{"formula": "KLiO", "sg": "P4/nmm", "xc": "r2SCAN", "unit cell volume [Å³]": 77.64, "number of atoms in the cell": 6}
{"formula": "AuGe2In6", "sg": "P-62m", "xc": "r2SCAN", "cell volume V (9 atoms) [Å³]": 212.1}
{"formula": "HfPt2Si2", "sg": "I4/mmm", "xc": "optB88-vdW", "conventional cell volume [Å³]": 163.6, "number of formula units Z": 2, "volume per atom [Å³]": 16.36}
{"formula": "Cl2Cs2GeI4", "sg": "I4/mmm", "xc": "r2SCAN+rVV10", "volume of the unit cell [Å³]": 684.9, "number of atoms in the cell": 18}
{"formula": "AuO2", "sg": "Cmcm", "xc": "PBE+D3(BJ)", "volume of the conventional unit cell (12 atoms) [Å³]": 166.9, "volume per atom [Å³]": 13.91}
{"formula": "Ge3Pd3TaTi2", "sg": "Amm2", "xc": "LAK", "unit cell volume [Å³]": 292.6, "number of atoms in the cell": 18, "volume per atom [Å³]": 16.25}
{"formula": "S6SbScSn2", "sg": "Pmn21", "xc": "HSE06+D3", "volume of the unit cell (20 atoms) [Å³]": 441.6}
{"formula": "FMo2S", "sg": "P-6m2", "xc": "PBE", "unit-cell volume [Å³]": 58.48, "number of formula units Z": 1}
{"formula": "Ga9Rh2Sc3", "sg": "Immm", "xc": "r2SCAN", "cell volume [Å³]": 458.1, "number of formula units Z": 2, "volume per atom [Å³]": 16.36}
{"formula": "La3CuZrS7", "sg": "P63", "xc": "HSE06", "volume of the unit cell (24 atoms) [Å³]": 575.3}
{"formula": "C6H3Cl3", "sg": "C2/c", "xc": "r2SCAN+rVV10", "conventional cell volume (48 atoms) [Å³]": 682.0}
{"formula": "O18Pb2Se5V3", "sg": "Pnma", "xc": "r2SCAN+D3", "cell volume V (112 atoms) [Å³]": 1616, "volume per atom [Å³]": 14.43}
{"formula": "H6Mg2Sr", "sg": "P4/mmm", "xc": "PET-OMAD-S (machine-learned potential)", "unit cell volume (Z = 1) [Å³]": 112.5}
{"formula": "Zn2OSe", "sg": "I-42d", "xc": "r2SCAN", "unit cell volume [Å³]": 262.6, "number of atoms in the cell": 16}
{"formula": "Fe2Pt", "sg": "I4/mmm", "xc": "r2SCAN", "cell volume (6 atoms) [Å³]": 79.38, "volume per atom [Å³]": 13.23}
{"formula": "In2Sb2SeTe5", "sg": "Cm", "xc": "PBE+D3(BJ)", "unit-cell volume [Å³]": 597.3, "number of formula units Z": 2}
{"formula": "Re", "sg": "P63/mmc", "xc": "PBE", "conventional cell volume [Å³]": 59.72, "number of atoms in the cell": 4}
{"formula": "O6SnSr2Ti", "sg": "I4/m", "xc": "PBEsol", "cell volume (20 atoms) [Å³]": 249.6, "volume per atom [Å³]": 12.48}
{"formula": "Ba3Cu2O10PtY2", "sg": "C2/m", "xc": "r2SCAN+U", "volume of the unit cell (36 atoms) [Å³]": 518.0, "volume per atom [Å³]": 14.39}
{"formula": "CoFeSiV", "sg": "P4222", "xc": "PET-OMat-S (machine-learned potential)", "cell volume V (Z = 4) [Å³]": 181.4}
{"formula": "rutile WO2", "sg": "P42/mnm", "xc": "r2SCAN", "volume of the unit cell (Z = 2) [Å³]": 65.93}
{"formula": "Ir2O6Y", "sg": "P-31m", "xc": "r2SCAN", "remark": "not the ground state", "volume of the conventional unit cell [Å³]": 112.1, "number of atoms in the cell": 9, "volume per atom [Å³]": 12.46}
{"formula": "LaO2TeTi", "sg": "P4/mmm", "xc": "SevenNet-0 (machine-learned potential)", "unit cell volume (5 atoms) [Å³]": 93.39}
{"formula": "delta1-MoN", "xc": "PBEsol", "volume of the conventional unit cell [Å³]": 19.83, "number of formula units Z": 1}